Calculated properties

When orthorhombic La5Ni6 (Cmmm) is calculated with r²SCAN, the imaginary part of the interband dielectric function at 3 eV is 14 and the imaginary part of the interband dielectric function at 5 eV is 5.6.
When hexagonal YNiP (P63/mmc) is calculated with r²SCAN, the density of states at the Fermi energy is 0.47 per eV per atom.
We ran r²SCAN on tetragonal MnNi9Sb2 (P4/mmm) and found that its elastic constant C11 is 279 GPa, its elastic constant C12 is 135 GPa, its elastic constant C13 is 142 GPa, its elastic constant C33 is 250 GPa, its elastic constant C44 is 100 GPa and its elastic constant C66 is 99.9 GPa.
When tetragonal In2SiTe (I-42d) is calculated with HSE06+D3, the average volume per atom is 30.5 Å³ per atom.